Computed values

Task: estimate the r2SCAN meta-GGA result for Nd$_3$CuGeS$_7$ (11$\bar{2}$0) (P6$_3$) (top layer Nd, then NdS, from the bulk band edges) (remark: 4f levels left out).
Answer: surface ionization energy 4.22 eV